Calculated properties

Crystal; Space group; Case; Method; Remark; Result
3R beta-CuSCN; R3m, #160; -; r2SCAN; -; "S quadrupolar coupling magnitude 36.0 MHz; highest pure quadrupole resonance frequency of sulfur 18.0 MHz"
Ag1 Ti2; I4/mmm, #139; Ru_Ag, 1 of 9 replaced; HSE06; -; electronic density of states near the Fermi level (within about 0.4 eV) 0.397 states/eV per atom
Ga1 In1 Sc1 Zr1; P4mm, #99; -; r2SCAN; -; "average Bader charge of Sc 1.28 e; average Bader charge of Zr 0.94 e; average Bader charge of In -0.96 e; average Bader charge of Ga -1.26 e"
Co1 Ni3; P63/mmc, #194; -; r2SCAN; -; volume 11 A^3/atom
Y2O3; Ia-3; Ta migration by the interstitial mechanism, bixbyite, charge +5; HSE06; "r2SCAN's barrier changed by -0.42 eV from the smaller supercell to the larger, so it may not be converged in the cell's size; In r2SCAN a form with the displaced host atom further from the guest, or the host further rearranged, lies up to 0.8 eV below the lowest compact form"; 3D migration barrier 1.71 eV
N16 Na1 Si8 W4; P-6m2, #187; -; r2SCAN; -; volume 11 A^3/atom
Al1 Co6 In2 Sc3; C2/m, #12; -; r²SCAN+rVV10; -; volume 14 A^3/atom
Br1 I1 Se1; Cm, #8; -; r²SCAN+rVV10; -; "average Bader charge of Se 0.18 e; average Bader charge of I 0.12 e; average Bader charge of Br -0.30 e"
Hf2RhIr; Cmcm; -; r2SCAN; -; "elastic shear modulus 70.6 GPa; Young's modulus 189 GPa; Poisson's ratio 0.34; ρ 15.2 g/cc; bulk modulus of elasticity 199 GPa; universal anisotropic index 0.65"
MoO3-II; P21/m; O vacancy, site 2e at 0.6 0.25 0.18; r²SCAN+rVV10 with HSE06 band edges; further charges may be stable; "no. of unpaired e⁻ (charge +2) 0.00; no. of unpaired e⁻ (charge +1) 1; no. of unpaired e⁻ (charge 0) 0.00"
B5 Co1 O10 Yb1; P21/c, #14; -; r²SCAN+U; -; "size of the spin moment per ytterbium atom with spin-orbit interaction included 0.85 Bohr magnetons; size of the spin moment per cobalt atom with spin-orbit interaction included 2.61 Bohr magnetons"
Cl6 In2 Np1 Tl1; C2/m, #12; -; r²SCAN+U; -; magnetic moment 0.4 μ_B/atom